First-principles data

CaAl5 (P6/mmm); r2SCAN with the RPA's correction; average vacancy-set energy with RPA correction 0.49 eV